Simulation summary

## orthorhombic SnSiO₄ [No. 65]
PBE results
cell volume: 122.6 Å³
number of formula units Z: 2